Computed values

Q: What does DFT-PBEsol give for PbBeSb2 (#122) (+2% biaxial strain in the (100) plane)?
A: The atomic volume is 29.2 Å³ per atom.

Q: What does mBEEF give for BiGaMg2O6 (#146) (-4.5% biaxial strain in the (10-10) plane)?
A: The atomic volume is 10.4 Å³ per atom.

Task: estimate the r2SCAN+rVV10 result for ScMgLiBr6 (#163).
Answer: atomic volume 26.2 Å³ per atom

Task: estimate the DFT-r2SCAN result for TcHfSr2O6 (#225).
Answer: atomic volume 13.2 Å³ per atom